* In3O2Ti9 (111) [#12]: DFT (r2SCAN) E_surf 1.62 J/m²
* Sc2C (discandium carbide) [#166], (0001) facet: DFT (r2SCAN) E_surf 1.08 J/m²
* Na2Mg2Al(PO4)3 [Iba2], (011) surface: DFT (r2SCAN) E_surf 1.11 J/m²
* Co4Fe5Ge (310) [#12]: DFT (r2SCAN) E_surf 2.46 J/m²
* Cu4PdY5 (110) [#123], thickness t = 7.3 Å: DFT (r2SCAN) E_surf 1.21 J/m²
* IrNi [I41/amd], (100) surface, 7.3 Å film: vdW-DF-C09 (remark: doubtful: it includes the strain energy of another functional's geometry) E_surf 3.55 J/m²
* TiP-type HfAs [P63/mmc], (20-21) surface: DFT (r2SCAN) E_surf 1.30 J/m²
* BeP4Si2Zn (110) [#82]: DFT (r2SCAN) E_surf 1.08 J/m²
* Ca2IrO6Zn (10-1) [#14]: DFT (r2SCAN) E_surf 1.16 J/m²
* LaSn (010) [#63], terminated by La over Sn: DFT (r2SCAN) E_surf 0.66 J/m²
* CoFe2 (110) [#123]: DFT (r2SCAN) E_surf 2.69 J/m²
* CsAgZrS3 [P21/m], (11-1) surface: r2SCAN+rVV10 E_surf 0.52 J/m²
* C18H10N4O4Zn [P-1], (01-1) surface, ending in H (out of OH) over H (out of ZnCH), C, C, H, half a plane of C, N, ZnC (out of ZnCH), C, O (out of OH) and N: r2SCAN+rVV10 E_surf 0.32 J/m²
* Zn3TeS2 [Cmc21], (110) surface: r2SCAN+rVV10 E_surf 0.49 J/m²
* Ir2Si2Th (101) [#129]: DFT (r2SCAN) E_surf 1.90 J/m²
* HfMo2 [P63/mmc], (10-12) surface: DFT (r2SCAN) E_surf 2.97 J/m²
* Al2CHf4N (0001) [#164]: DFT (r2SCAN) E_surf 2.20 J/m²
* AgCu2VTe4 [P-42m], (001) surface: r2SCAN+rVV10 (remark: may be polar) E_surf 0.57 J/m²
* Al2I4La3 (0001) [#156]: DFT (r2SCAN) E_surf 0.02 J/m²
* BaCo2La2O8Th (103) [#123]: DFT (r2SCAN) (remark: may be polar) E_surf 0.84 J/m²
* Cd4HgSe5 (100) [#119], thickness t = 6.5 Å: hybrid DFT (HSE06) E_surf 0.31 J/m²
* KF (potassium fluoride) [#221], (110) facet, thickness t = 13.5 Å: DFT (r2SCAN) E_surf 0.38 J/m²
* HfO6V2 (010) [#12], terminated by HfO6V2 over HfO6V2: r2SCAN+U E_surf 1.06 J/m²
* Be7Co4SiTi3 (210) [#225], ISPIN = 1: DFT (r2SCAN) E_surf 2.72 J/m²